A 2D sheet of trigonal Ga2TeSe [P-3m1] (3 layers) was studied in PBE+D3(BJ), where its cleavage energy equals 0.3 J/m2.
Within r2SCAN+D3(BJ), a 2D sheet of orthorhombic CdSn5O6 [Pmm2] (2 layers) is found to have a cleavage energy of 0.7 J/m2.
A 2D sheet of α-tin(II) oxide (3 layers) was studied in rev-vdW-DF2, where its cleavage energy equals 0.4 J/m2.
Within PET-OMat-S+D3(BJ) (machine-learned potential), a 2D sheet of monoclinic Mg2ZnCl6 [C2/m] (1 layer) is found to have a cleavage energy of 0.2 J/m2.
Within optB88-vdW, a 2D sheet of BiI3-type vanadium tribromide (1 layer) is found to have a cleavage energy of 0.4 J/m2.
A sheet of SiS2 [P21/c] (2 layers) was studied in r2SCAN+rVV10, where its cleavage energy equals 0.2 J/m2.
Within MACE-MPA-0+D3(BJ) (machine-learned potential), a 2D sheet of monoclinic ZrPtS2Se2 [Pm] (1 layer) is found to have a cleavage energy of 0.6 J/m2.
A 2D sheet of orthorhombic BP (boron monophosphide) [Fmm2] (5 layers) was studied in LDA, where its cleavage energy equals 0.0 J/m2.
A sheet of ScSbTe3 [P2/m] (3 layers) was studied in r2SCAN+D3(BJ)-ATM, where its cleavage energy equals 0.3 J/m2.
A 2D sheet of rhombohedral Bi2Te3 (dibismuth tritelluride) [R-3m] (2 layers) was studied in LDA (VWN) (remark: doubtful: it includes the strain energy of another functional's geometry), where its cleavage energy equals 0.3 J/m2.
Within PET-OMat-S+D3(BJ) (machine-learned potential), a 2D sheet of orthorhombic HfZrO3Te [Pmm2] (2 layers) is found to have a cleavage energy of 0.5 J/m2.
A 2D sheet of monoclinic WReS2Te2 [Pm] (2 layers) was studied in PBE+D3(BJ), where its cleavage energy equals 0.6 J/m2.
Within PBE+D3(BJ), a 2D sheet of trigonal ZrTe2 (zirconium(IV) telluride) [P-3m1] (1 layer) is found to have a cleavage energy of 0.6 J/m2.
Within rev-vdW-DF2, a 2D sheet of 1T-vanadium(IV) sulfide (4 layers) is found to have a cleavage energy of 0.5 J/m2.
Within PBE+D3(BJ), a 2D sheet of rhombohedral Y2GeI2 [R-3m] (1 layer) is found to have a cleavage energy of 0.3 J/m2.
A 2D sheet of trigonal Ge2PbC3 [P3m1] (2 layers) was studied in rev-vdW-DF2 (remark: doubtful), where its cleavage energy equals 0.5 J/m2.
Within rev-vdW-DF2, a 2D sheet of triclinic PbC2O4 (lead(II) oxalate) [P-1] (2 layers) is found to have a cleavage energy of 0.6 J/m2.
A 2D sheet of 3R-niobium(IV) sulfide (2 layers) was studied in r2SCAN+rVV10, where its cleavage energy equals 0.4 J/m2.
A 2D sheet of hexagonal gallium monosulfide (3 layers) was studied in PET-OMat-S+D3(BJ) (machine-learned potential), where its cleavage energy equals 0.3 J/m2.
A 2D sheet of monoclinic BiInSb2Te6 [Cm] (2 layers) was studied in PBE+D3(BJ), where its cleavage energy equals 0.5 J/m2.
A 2D sheet of monoclinic HfS3 (hafnium trisulphide) [P21/m] (1 layer) was studied in PBE+D3(BJ), where its cleavage energy equals 0.4 J/m2.
Within PET-OMAD-S+D3(BJ) (machine-learned potential), a 2D sheet of monoclinic HfZrS4 [P2/m] (1 layer) is found to have a cleavage energy of 0.7 J/m2.
Within MACE-MPA-0+D3(BJ) (machine-learned potential), a 2D sheet of trigonal In2SeS [P3m1] (2 layers) is found to have a cleavage energy of 0.3 J/m2.
A 2D sheet of monoclinic LiGaCl4 (lithium tetrachlorogallate) [C2/m] (2 layers) was studied in PET-OMAD-S+D3(BJ) (machine-learned potential), where its cleavage energy equals 0.3 J/m2.
A sheet of MnP2SnS6 [C2] (2 layers) was studied in rev-vdW-DF2, where its cleavage energy equals 0.3 J/m2.
A 2D sheet of Janus SnSSe [P3m1] (3 layers) was studied in PBE+D3(BJ), where its cleavage energy equals 0.4 J/m2.
Within PBE+D3(BJ), a 2D sheet of P-aurous bromide (1 layer) is found to have a cleavage energy of 0.3 J/m2.
Within PBE+D3(BJ), a 2D sheet of rhombohedral TaTe2 (tantalum(IV) telluride) [R-3m] (1 layer) is found to have a cleavage energy of 0.6 J/m2.
A 2D sheet of monoclinic BiSbTe3 [P21/m] (2 layers) was studied in CHGNet 0.3.0+D3(BJ) (machine-learned potential), where its cleavage energy equals 0.4 J/m2.
Within PBE+D4, a 2D sheet of rhombohedral Sb2SeTe2 [R-3m] (3 layers) is found to have a cleavage energy of 0.5 J/m2.
Within PBE+D3(BJ), a 2D sheet of monoclinic Sn2PtSSe5 [Cm] (2 layers) is found to have a cleavage energy of 0.4 J/m2.
Within PBE+D3(BJ), a 2D sheet of 1T-stannic selenide (5 layers) is found to have a cleavage energy of 0.4 J/m2.